Simulation summary

crystal; symmetry; functional; result
Mn1 Ta4; I4/m; MACE-MPA-0 (machine-learned potential); heat of formation -0.07 eV atom⁻¹
Ba2Mg4InSi3; P-4m2; r2SCAN; "Ba 5p orbital occupancy per atom 6.0; Ba 5p-band center vs. EF (occupied states) -13.55 eV; In 5s orbital occupancy per atom 1.6; In 5s-band center vs. EF (occupied states) -5.19 eV; In 5p orbital occupancy per atom 2.8; In 5p-band center vs. EF (occupied states) -2.02 eV"